formula & space group & case & functional & average volume per atom [Å³/atom] \\
\hline
CrTiS$_4$ & C2/m, no. 12 & - & r2SCAN+rVV10 & 18.2 \\
MoAlSb & I4mm & - & r2SCAN & 17.0 \\
Ba$_2$NiPt$_3$Sn$_4$ & P$\bar{4}$m2, no. 115 & - & r2SCAN & 23.8 \\
barium ditelluride & I4/mcm, no. 140 & - & r2SCAN & 39.5 \\
LaZn$_2$Si$_2$ & P4/mmm, no. 123 & - & r2SCAN & 18.7 \\
TiK2I2Cl4 & I4/mmm, No. 139 & - & r2SCAN+rVV10 & 30.4 \\
Si$_7$C & Pmm2, no. 25 & - & vdW-DF2 & 18.4 \\
SbGa$_3$S$_4$Te$_2$ & Cm, no. 8 & - & PET-MAD-S 1.6 (machine-learned potential) & 27.8 \\
La$_2$CuN$_2$F$_2$ & I4/mmm, no. 139 & - & r2SCAN & 14.9 \\
ZrCo$_2$Ge$_2$ & I4/mmm, no. 139 & - & r2SCAN & 14.6 \\
WOSe & P312, no. 149 & - & r2SCAN+rVV10 & 16.5 \\
Sc$_4$CdCu$_2$Zn & R$\bar{3}$m, no. 166 & -0.75% biaxial strain in the (0001) plane & PBEsol & 17.9 \\
Pt$_5$Sb & Cmmm, no. 65 & - & r2SCAN & 16.1 \\
Lu$_5$Sn$_3$ & P6$_3$/mcm, no. 193 & - & BLYP & 27.6 \\
MoGa & I4$_1$/amd, no. 141 & - & r2SCAN & 15.3 \\
Sn$_2$S$_2$SeTe & P1, no. 1 & - & optB88-vdW & 27.2 \\